First-principles data

LAK run on B2 TiFe finished: net moment = 0.38 μB/atom
MS-PBEl run on KNdO₂ in R-3m finished: net moment = 0.75 μB/atom
r2SCAN+U run on Ba(VO)₂(PO₄)₂ in P2₁/c finished: net moment = 0.00 μB/atom
DFT (r2SCAN) run on GdNi₂Ga₃ in P6/mmm finished: net moment = 0.00 μB/atom
r2SCAN+U run on Rb₂CoF₆ in Fm-3m finished: net moment = 0.11 μB/atom
WC run on Mn₂CoAl in F-43m (remark: doubtful: the run may have ended in a false, metastable or unconverged electronic or spin state) finished: net moment = 1.86 μB/atom; vs experiment: saturation moment per atom = 0.5 μB (inverse Heusler)
r2SCANh run on AgCu₁₅Mo₈O₃₂ in C2 finished: net moment = 0.00 μB/atom
r2SCAN-L run on Mn₅Pb₂Al in I4/mmm finished: net moment = 1.71 μB/atom
WC run on L12 Fe3Al in Pm-3m finished: net moment = 1.65 μB/atom; vs experiment: Fe3Al (Fm-3m): saturation moment per atom = 1.3 μB
r2SCAN+U run on CsNp₂F₇ in Amm2 finished: net moment = 0.00 μB/atom
HISS run on L12 Fe₃Ga in Pm-3m, -0.75% uniaxial deformation along [111] (remark: doubtful: the cells may be in different spin or electronic states, so their differences needn't come from the stated change) finished: net moment = 1.98 μB/atom
DFT (r2SCAN) run on LaCoSb₃ in Pbcm finished: net moment = 0.13 μB/atom